Simulation summary

Compound, Space group, Functional, Remark, Result
AlBa3O, No. 221, r2SCAN+rVV10, -, volume of the conventional unit cell (5 atoms) 161.1 Å³; volume per atom 32.23 Å³
Sc2Co12Si7, P-6, DFT-r2SCAN, -, volume of the conventional unit cell (Z = 1) 249.3 Å³
Rh2TiIn, I4/mmm, DFT-r2SCAN, -, volume of the conventional unit cell (8 atoms) 123.8 Å³
HgS2Zn, No. 31, PET-OMAD-S (machine-learned potential), -, volume of the conventional unit cell 185.4 Å³; number of formula units Z 2; volume per atom 23.17 Å³
RuPt, P4/nmm, DFT-r2SCAN, -, volume of the conventional unit cell (Z = 2) 57.57 Å³; volume per atom 14.39 Å³
MgCd5S4TeSe, Cm, mBEEF, -, volume of the conventional unit cell 656.4 Å³; number of formula units Z 2; volume per atom 27.35 Å³
CCl2N2PbSr, No. 8, DFT-r2SCAN, -, volume of the conventional unit cell (Z = 2) 299.2 Å³
HfTi2Os3Al6, Imm2, DFT-r2SCAN, -, volume of the conventional unit cell 355.7 Å³; number of atoms in the cell 24
F6LaNaPb, No. 143, r2SCAN+rVV10, -, volume of the conventional unit cell (9 atoms) 127.9 Å³
Mg4NbS5, No. 87, DFT-r2SCAN, -, volume of the conventional unit cell 345.6 Å³; number of atoms in the cell 20
AlBP2, No. 12, PET-OMAD-S (machine-learned potential), -, volume of the conventional unit cell 248.1 Å³; number of atoms in the cell 16
F6MnSr, No. 166, r2SCAN+rVV10, -, volume of the conventional unit cell (hexagonal axes) 291.0 Å³; number of atoms in the cell 24
Mn4N (tetramanganese nitride), No. 221, r2SCAN+rVV10, doubtful, volume of the conventional unit cell 62.40 Å³; number of atoms in the cell 5
LiRhSiZr, No. 216, MS2, -, volume of the conventional unit cell (Z = 4) 233.1 Å³
BaCuS4U, No. 11, DFT-r2SCAN, -, volume of the conventional unit cell 320.0 Å³; number of atoms in the cell 14
AgPS3, No. 12, DFT-PBE, -, volume of the conventional unit cell (Z = 4) 504.8 Å³; volume per atom 25.24 Å³